Calculated properties

Compound  Symmetry  Method  Remark  Result
hexagonal Pd₂Ge  P6̄2m  HISS+SOC  -  volume of the unit cell (Z = 3) 132.8 Å³; volume per atom 14.75 Å³
tetragonal KLiSe  P4/nmm  vdW-DF2  -  volume of the unit cell 154.0 Å³; number of atoms in the cell 6
tetragonal CoRh₉Pt₂  P4/mmm  DFT (r2SCAN)  -  volume of the unit cell 166.0 Å³; number of formula units Z 1
tetragonal Rb₂FeAuCl₆  I4/mmm  r²SCAN+rVV10  -  volume of the unit cell 516.4 Å³; number of formula units Z 2; volume per atom 25.82 Å³
delafossite AgRhO₂  R3̄m  hybrid DFT (HSE06)  -  volume of the unit cell (hexagonal axes) 152.2 Å³; number of formula units Z 3
DyCuO2  P63/mmc  DFT (r2SCAN)  -  volume of the unit cell 122.2 Å³; number of formula units Z 2; volume per atom 15.28 Å³
hexagonal ScMnGe  P6̄2m  AM05  -  volume of the unit cell 142.1 Å³; number of atoms in the cell 9
tetragonal SrGaAlS₄  P4/nbm  PBEsol+D3  -  volume of the unit cell 313.6 Å³; number of formula units Z 2
Pt3Ni2Au  P4/mmm  MS0  doubtful  volume of the unit cell (Z = 1) 82.81 Å³; volume per atom 13.80 Å³
tetragonal In₂GaSb₃  I4̄m2  PBEsol+D3  -  volume of the unit cell (12 atoms) 387.8 Å³
orthorhombic GeOsS  Pmn2₁  DFT-PBEsol  -  volume of the unit cell 94.56 Å³; number of atoms in the cell 6
trigonal NbW₄Mo  P3m1  DFT (r2SCAN)  -  volume of the unit cell (6 atoms) 96.89 Å³; volume per atom 16.15 Å³
Ca3TlN  P63/mmc  r²SCAN+rVV10  -  volume of the unit cell (10 atoms) 252.2 Å³; volume per atom 25.22 Å³
trigonal BaMgPd₂Zn₂  P3̄m1  GAM  -  volume of the unit cell 138.9 Å³; number of formula units Z 1
monoclinic Cu₂HgPdO₄  C2  DFT (r2SCAN)  -  volume of the unit cell (32 atoms) 402.6 Å³
Ca3YSn12  P4/mmm  DFT (r2SCAN)  -  volume of the unit cell 422.2 Å³; number of atoms in the cell 16
monoclinic Na₂YBiO₄  P2/m  DFT-PBEsol  -  volume of the unit cell 114.6 Å³; number of atoms in the cell 8; volume per atom 14.32 Å³
monoclinic C₉H₁₃ClN₂O₆  P2₁  r²SCAN+rVV10  -  volume of the unit cell (Z = 2) 589.6 Å³
hexagonal Mn₃Sn  P6₃/mmc  DFT-PBEsol  -  volume of the unit cell 106.0 Å³; number of atoms in the cell 8; volume per atom 13.25 Å³
ZnCrN2  I-42d  DFT (r2SCAN)  -  volume of the unit cell 179.0 Å³; number of atoms in the cell 16
orthorhombic SnAs₃  Pmm2  DFT (r2SCAN)  -  volume of the unit cell (4 atoms) 93.32 Å³; volume per atom 23.33 Å³
EuMoCoP2  I-4m2  DFT-PBEsol  -  volume of the unit cell (Z = 2) 160.7 Å³
orthorhombic HfTaSi₄  Amm2  DFT-PBE  -  volume of the unit cell 188.5 Å³; number of formula units Z 2
monoclinic ZrTiTe₄  P2/m  r²SCAN+rVV10  -  volume of the unit cell 175.5 Å³; number of formula units Z 1
orthorhombic Sc₂Ni₂Si  Fdd2  DFT (r2SCAN)  -  volume of the unit cell 615.2 Å³; number of formula units Z 8
CsNaHf2Ta32Bi4  P4mm  r²SCAN+rVV10  -  volume of the unit cell 809.6 Å³; number of formula units Z 1
cubic Ti₃Ga  Pm3̄n  DFT (LDA)  -  volume of the unit cell (Z = 2) 120.9 Å³
monoclinic bismuth antimonide (BiSb)  P2/m  DFT-PBEsol  -  volume of the unit cell (Z = 6) 388.1 Å³
monoclinic Co₇Ge₃  C2/m  DFT (r2SCAN)  -  volume of the unit cell 230.4 Å³; number of formula units Z 2
KVSe2O8  C2/m  SevenNet-l3i5 (machine-learned potential)  -  volume of the unit cell (24 atoms) 385.4 Å³; volume per atom 16.06 Å³
ScTiH4  P4/mmm  DFT (r2SCAN)  -  volume of the unit cell (Z = 1) 48.48 Å³
CdCuAl2  P-3m1  DFT-PBE  -  volume of the unit cell 76.03 Å³; number of atoms in the cell 4